| Compound | Symmetry | Theory | Result |
|---|---|---|---|
| NbSeS | Pm | r2SCAN+D3(BJ) | cell volume 125.7 Å³; number of atoms in the cell 6 |
| epsilon-Mn4N | - | HISS | unit cell volume (5 atoms) 69.13 Å³ |